Computed values

formula, symmetry, functional, remark, result, experiment
inverse trirutile Cr2WO6, P42/mnm, r2SCAN+U+rVV10, -, largest atomic magnetic moment 2.39 μB; magnetization 0.00 T; magnetic energy difference ΔE = E_other − EFM (lowest-energy other order) -11 meV per magnetic atom, "ordered moment 2.14 μB (for Cr, 4.2 K)"
FeCu7Lu24O48, P-1, r2SCAN+U, the magnetic order is undecided, largest atomic magnetic moment 2.60 μB; magnetization 0.04 T; magnetic energy difference ΔE = E_other − EFM (lowest-energy other order) 0.0 meV per magnetic atom, -
La5Se4S4, I-4, r2SCAN+rVV10, the magnetic order is undecided, largest atomic magnetic moment 0.17 μB; magnetization 0.03 T; absolute value of the spin polarization at EF 100 %; magnetic energy difference ΔE = E_other − EFM (lowest-energy other order) 1 meV per magnetic atom, -
Ru2SiO7, C2/c, r2SCAN+rVV10, -, largest atomic magnetic moment 0.97 μB; magnetization 0.00 T; magnetic energy difference ΔE = E_other − EFM (lowest-energy other order) -138 meV per magnetic atom, -